First-principles data

Within r²SCAN, K4Na2Pd(HIO6)2·8H2O (P-1) is found to have a ΔE_hull of 0.0 meV per atom, an E_coh of 3.50 eV atom⁻¹, a density of 2.96 g/cm³ and an E_form (SOC) of -1.132 eV atom⁻¹. Within HSE06, MgCd2(PO4)2 (P-1) is found to have a calculated smallest direct gap of 4.99 eV and a calculated electronic band gap Eg with SOC included of 4.85 eV. Within r²SCAN, Sr3MgPt8 (R3m) is found to have a DOS at the Fermi level (SOC included) of 0.58 per eV per atom. Within r²SCAN, BaLaF5 (P4/nmm) is found to have an E_form of -4.36 eV atom⁻¹. Within CHGNet 0.3.0 (machine-learned potential), Gd2Mo2O7 (C2/m) is found to have a mean atomic volume of 16.6 Å³ per atom. LiScAuAl (F-43m) was studied in mBJ, where its average electron effective mass equals 0.89 m₀. Within r2SCAN shifted to the HSE06 gap, Na2HfTeO6 (R-3) is found to have a direct absorption onset at α = 1 μm⁻¹ of 5.37 eV, a calculated blueshift of the absorption onset from the bandgap of 0.51 eV, a direct absorption onset at α = 10 μm⁻¹ of 6.03 eV, a linear absorption coefficient (direct transitions, 589 nm) of 0.00 per μm and an ideal solar cell efficiency for a 0.5 μm thick absorber with direct absorption only of 0.0 %. Within HSE12s, Gd2BiO2 (I4/mmm) (-2% biaxial strain in the (001) plane) is found to have a calculated band-gap energy of 0.00 eV. Within r²SCAN, NaGdCr2O8 (I-4m2) is found to have a net spin moment of 0.58 Bohr magnetons per atom. HfFe3Al2 (Cmmm) was studied in optB86b-vdW+SOC, where its density of states N(E) averaged over approximately EF ± 0.4 eV equals 1.035 states/eV per atom, its maximum spin magnetic moment on a single atom equals 0.570 μ_B and its maximum absolute m_orb over all atomic sites equals 0.040 μ_B. Zr2CBi (P6_3/mmc) was studied in r²SCAN, where its modulus of rigidity (G) equals 54.1 GPa, its modulus of elasticity in tension equals 142 GPa, its Poisson's ratio (μ) equals 0.31, its density equals 8.90 g/cm³, its bulk modulus under hydrostatic loading equals 128 GPa and its universal elastic anisotropy index equals 0.74. BaCu2TiS3Se (P1) was studied in r²SCAN (remark: doubtful), where its static dielectric constant equals 12.5.